| Formula | Symmetry | System | Functional | Remark | Result |
|---|---|---|---|---|---|
| calcium scandium hafnium antimonide (Ca2ScHfSb4) | P2/m | - | r2SCAN+rVV10 | - | volume 27.9 Å³ per atom |
| zinc indium gallium sulfide (ZnInGaS4) | I-4 | - | DFT (r2SCAN) | - | calculated least direct gap 2.46 eV |
| RbKCd2Cl4Br2 | I4/mmm | - | DFT (PBEsol) | - | hole mass (harmonic mean over directions) 0.492 m_e; shear modulus (Hill average) 13.63 GPa; Young's modulus (Hill average) 35.98 GPa; highest zone-centre vibration of the computed cell 270.3 cm⁻¹; Poisson's ratio (Hill average) 0.319; longitudinal speed of sound in a polycrystal 3.715 km/s |
| Ba2ZnSbP | P21/m | - | HSE06 + SOC | - | undoped conductivity over relaxation time (best conducting, 600 K) 0.0023 ×10¹⁸ per Ω m s; undoped conductivity over relaxation time (best conducting, 900 K) 0.081 ×10¹⁸ per Ω m s; undoped conductivity over relaxation time (second, 600 K) 0.00067 ×10¹⁸ per Ω m s; undoped conductivity over relaxation time (second, 900 K) 0.023 ×10¹⁸ per Ω m s; undoped conductivity over relaxation time (third, 600 K) 0.00042 ×10¹⁸ per Ω m s; undoped conductivity over relaxation time (third, 900 K) 0.013 ×10¹⁸ per Ω m s |
| neptunium hafnium selenide (NpHfSe4) | Imma | - | r2SCAN+rVV10 | - | energy above hull 73 meV/atom; cohesive energy 5.26 eV/atom; density 7.00 g/cm³; formation energy with spin-orbit coupling -1.516 eV/atom |
| MgHfSiO5 | Cc | P = 8 GPa | DSH | - | calculated smallest direct gap 8.119 eV |
| ZnSn2Sb2 | C2 | - | r2SCAN+rVV10 | - | volume 31.8 Å³ per atom |
| TaBr2Cl2 | Immm | - | r2SCAN + SOC | - | valence spin splitting 0.00 meV; valence spin splitting coefficient α 0.00 eV Å; conduction spin splitting 0.00 meV; conduction spin splitting coefficient α 0.00 eV Å |
| C4H8K2N4NiO10(11-1) slab | P2_1/c | K (out of KHO) termination above O (out of CHON), half a layer of C2O2, H2O2, ON, KHO, C, CHN (out of CHON), HO (out of KHO) and HO, from the bulk band edges | r2SCAN+U+rVV10 | - | surface ionization energy 4.81 eV |
| C2H2N2O | Pnma | - | G0W0+BSE | - | binding energy of the lowest direct exciton 3.455 eV; energy of the lowest bright exciton 6.306 eV; refractive index at 589 nm with excitons 1.564 |
| titanium ruthenium phosphide (TiRu2P3) | P2_1/c | treated as non-magnetic | r2SCAN+rVV10 | - | volume 14.1 Å³ per atom |
| AlAs0.3125Sb0.6875/In0.4375Ga0.5625As on InP(001) | - | - | HSE06 + SOC | - | electron barrier from the first layer into the second -0.854 eV; hole barrier from the first layer into the second 0.158 eV; calculated first layer's gap 1.324 eV; calculated second layer's gap 0.627 eV |
| cobalt platinum germanide (Co6PtGe4) | P3m1 | - | hybrid DFT (HSE06) | doubtful: this method may have relaxed the cell to another structure than the given one | density of states within about 0.4 eV of the Fermi level 0.259 states/eV per atom; spin polarisation near the Fermi level -8.63 %; largest spin moment on one atom 1.983 μB |
| Au-Cu-Zn compound AuCu2Zn | I4/mmm | (100) slab, 3.8 Å thick | PET-MAD-S 1.6 (machine-learned potential) | - | surface energy 1.35 J/m² |
| SrCa(O2)2 | C2/m | - | DFT (r2SCAN) | - | net magnetic moment 0.00 μB per atom |
| Na4CoPoO6 | P2/c | - | r2SCAN+U | - | magnetisation 0.24 T |
| Gd-Al compound GdAl2 | Fd-3m | - | DFT (r2SCAN) | - | formation energy -0.57 eV per atom |
| luzonite-type Ga3AlAs4 | - | n-type conduction | HSE06 + SOC | - | Seebeck coefficient at 900 K (doping 1e+18 per cm³) -531 μV/K; Seebeck coefficient at 900 K (doping 1e+19 per cm³) -345 μV/K; Seebeck coefficient at 900 K (doping 1e+20 per cm³) -198 μV/K |
| NaEu(SeO4)2 | P-1 | - | DFT (r2SCAN) | - | electron mass (at 16° from [101]) 24 m_e; electron mass (at 16° from [10−1]) 38 m_e; electron mass (at 19° from the normal to the ac plane) 44 m_e |
| Ni-Cu compound Ni3Cu4 | R3m | - | DFT (r2SCAN) | - | density of states within about 0.2 eV of the Fermi level 0.712 states/eV per atom; spin polarisation near the Fermi level -53.87 %; largest spin moment on one atom 0.732 μB |
| CsLiUP2S8 | R-3c | - | r2SCAN+rVV10 | - | electrons per atom (filled shells, S 3p) 4.6; band centre from the valence band top (filled shells, S 3p) -2.74 eV |
| Ag3VSe3S | R3m | Fe dopant on a vanadium site, at the chemical potential limit most favorable to the defect | r2SCAN+rVV10 with HSE06 band edges | - | formation energy with Fermi level in mid gap 0.90 eV |
| Sc-Ga-Al compound Sc3Ga3Al2 | Cmcm | - | DFT (r2SCAN) | - | permittivity at 633 nm (ε1) 0.43; permittivity at 633 nm (ε2) 20 |
| cubic perovskite CsEuF3 | - | - | DFT (r2SCAN) | - | log moment slope with log volume 0.01; hydrostatic bulk modulus 45.9 GPa |